[RPA@r2SCAN] AlB2N2P (space group P3m1): heat of formation = -0.69 eV per atom
[r2SCAN] Pb₃Lu₂O₆ (space group R3̄c): heat of formation = -2.25 eV per atom
[r2SCAN+rVV10] Zn₃BeSe₄ (space group I4̄2m): heat of formation = -0.85 eV per atom
[r2SCAN] MgAg₂Zn (space group P4/mmm): heat of formation = -0.12 eV per atom
[PET-OMAD-S+D3(BJ) (machine-learned potential)] AgHgPS₄ (space group Pc): heat of formation = -0.31 eV per atom
[r2SCAN] FeNi₃ (space group P4/mmm): heat of formation = -0.04 eV per atom
[WC] MgPb₂Sn₂Se₅ (space group Imm2) (remark: doubtful: it includes the strain energy of another functional's geometry): heat of formation = -0.61 eV per atom
[r2SCAN] Ti2NbGe6 (space group C222): heat of formation = -0.37 eV per atom
[PBEsol] BaPdSn3 (space group I4mm): heat of formation = -0.71 eV per atom
[r2SCAN] SrAu₃Ga₃ (space group Pmmn): heat of formation = -0.53 eV per atom
[r2SCAN] Na₂Be₂Ni₇ScAl₁₂O₃₆ (space group P1): heat of formation = -2.42 eV per atom
[MACE-MPA-0 (machine-learned potential)] Mn₄Co₃Ni (space group P4/mmm): heat of formation = -0.06 eV per atom
[r2SCAN] C8H6CrO4 (space group P-1) (remark: doubtful: it includes the strain energy of another functional's geometry): heat of formation = -0.40 eV per atom
[PBEsol] Fe₂Co₃Pt₂Ni (space group Amm2): heat of formation = -0.02 eV per atom
[PET-MAD-S 1.6 (machine-learned potential)] InSe (space group I4/mmm) (remark: doubtful: it includes the strain energy of another functional's geometry): heat of formation = -0.61 eV per atom [experimental value: InSe (phase not stated): formation enthalpy -118 kJ/mol (powder, 298.15 K, uncertainty 13 kJ/mol, auxiliary data not documented, oxygen combustion calorimetry)]
[RPBE] CeRu2Si2 (space group I4/mmm): heat of formation = -0.86 eV per atom
[r2SCAN+rVV10] Cs₃EuP₂S₈ (space group P2₁): heat of formation = -1.23 eV per atom
[r2SCAN] CsMnBiCl₆ (space group P312): heat of formation = -1.59 eV per atom
[r2SCAN] MgGa₂HfN₄ (space group R3̄m): heat of formation = -1.02 eV per atom
[r2SCAN] Li₃NdSe₃ (space group R3̄): heat of formation = -1.70 eV per atom
[r2SCAN] La₄CoCd (space group F4̄3m): heat of formation = -0.16 eV per atom
[r2SCAN] Sc₇HfO₄N₄ (space group P4/mmm): heat of formation = -2.68 eV per atom
[PBEsol] LiIr (space group P6̄m2): heat of formation = -0.19 eV per atom
[r2SCAN] HfRu₃Ga₂ (space group P3̄m1): heat of formation = -0.58 eV per atom
[r2SCAN] SnGe₆Si (space group P3m1): heat of formation = 0.06 eV per atom
[SCAN+rVV10] Mg5SSeTe3 (space group R3m): heat of formation = -1.16 eV per atom
[OFR2] Hf₂ZrNbN₃ (space group R3m) (remark: doubtful: it includes the strain energy of another functional's geometry): heat of formation = -1.50 eV per atom
[LDA] SrBi2O6 (space group P-31m): heat of formation = -1.64 eV per atom
[r2SCAN] Li3PS4 (space group Pna21): heat of formation = -1.07 eV per atom
[r2SCAN+rVV10] La₄Pt₃Te (space group Cmcm): heat of formation = -1.33 eV per atom
[r2SCAN+rVV10] NaCa₂PuBr₈ (space group P2/m): heat of formation = -2.06 eV per atom
[r2SCAN+rVV10] K₂CdPo₂ (space group Ibam): heat of formation = -0.86 eV per atom